DFT results

RbCdScS3 (#11) was studied in r2SCAN+rVV10, where its occupied S 3p band center relative to the valence band maximum equals -1.75 eV.
Within r2SCAN+rVV10, SrAcAgS3 (Cmcm) is found to have an occupied S 3p band center relative to the valence band maximum of -1.82 eV.
BaLaAuS3 (Pnma) was studied in r2SCAN+rVV10, where its occupied Au 5d band center relative to the valence band maximum equals -3.53 eV, its S 3p orbital occupancy per atom equals 4.9 and its occupied S 3p band center relative to the valence band maximum equals -2.26 eV.
Within r2SCAN+rVV10, Cs5U2S4ICl8 (#71) is found to have an occupied S 3p band center relative to the valence band maximum of -3.46 eV, an I 5p orbital occupancy per atom of 5.7, an occupied I 5p band center relative to the valence band maximum of -1.66 eV, a Cl 3p orbital occupancy per atom of 5.5 and an occupied Cl 3p band center relative to the valence band maximum of -3.19 eV.
Within r2SCAN+rVV10, CsCuHfTe2Se (#11) is found to have an occupied Te 5s band center relative to the valence band maximum of -11.69 eV, a Te 5p orbital occupancy per atom of 4.7, an occupied Te 5p band center relative to the valence band maximum of -3.13 eV, a Se 4p orbital occupancy per atom of 4.7 and an occupied Se 4p band center relative to the valence band maximum of -3.70 eV.
Within r2SCAN+rVV10, Bi2TeSeCl2 (#156) is found to have an occupied Te 5p band center relative to the valence band maximum of -1.58 eV, a Se 4p orbital occupancy per atom of 4.4, an occupied Se 4p band center relative to the valence band maximum of -2.02 eV, a Cl 3p orbital occupancy per atom of 5.5 and an occupied Cl 3p band center relative to the valence band maximum of -2.82 eV.
Within r2SCAN+rVV10, Pb2SbI (#166) is found to have an occupied Sb 5p band center relative to the valence band maximum of -2.74 eV, an I 5p orbital occupancy per atom of 5.2 and an occupied I 5p band center relative to the valence band maximum of -3.67 eV.
BaCeInBr6 (P-31c) was studied in r2SCAN+U, where its occupied In 5s band center relative to the valence band maximum equals -2.44 eV, its In 5p orbital occupancy per atom equals 0.7, its Br 4p orbital occupancy per atom equals 5.5 and its occupied Br 4p band center relative to the valence band maximum equals -2.29 eV.